{"formula": "La4RuSn2", "sg": "C2/m", "case": "119Sn Mössbauer spectrum", "xc": "r²SCAN", "isomer shift against CaSnO3 or SnO2 (Sn) [mm/s]": 1.97, "quadrupole splitting (Sn) [mm/s]": -1.71, "field gradient Vzz (Sn) [×10²¹ V/m²]": 20.6, "field gradient's asymmetry (Sn)": 0.06}
{"formula": "orthorhombic NiHfSnS3", "sg": "Cmcm, #63", "case": "119Sn Mössbauer spectroscopy", "xc": "r²SCAN+rVV10", "isomer shift against CaSnO3 or SnO2 (Sn) [mm/s]": 3.52, "quadrupole splitting (Sn) [mm/s]": -2.19, "field gradient Vzz (Sn) [×10²¹ V/m²]": 24.0, "field gradient's asymmetry (Sn)": 0.80}
{"formula": "tetragonal Ag3SnTe4", "sg": "I-42m, #121", "case": "119Sn Mössbauer spectroscopy", "xc": "r²SCAN+rVV10", "isomer shift against CaSnO3 or SnO2 (Sn) [mm/s]": 1.99, "quadrupole splitting (Sn) [mm/s]": 0.02, "field gradient Vzz (Sn) [×10²¹ V/m²]": -0.22, "field gradient's asymmetry (Sn)": 0.00}
{"formula": "orthorhombic Ti5Sn2As2", "sg": "Cmce, #64", "case": "119Sn Mössbauer spectroscopy", "xc": "r²SCAN", "isomer shift against CaSnO3 or SnO2 (Sn) [mm/s]": 1.89, "quadrupole splitting (Sn) [mm/s]": -1.58, "field gradient Vzz (Sn) [×10²¹ V/m²]": 17.4, "field gradient's asymmetry (Sn)": 0.77}